| compound | space group | theory | cell volume V (12 atoms) [Å³] |
|---|---|---|---|
| Mn8B3C | P422 | PET-OMat-S (machine-learned potential) | 105.1 |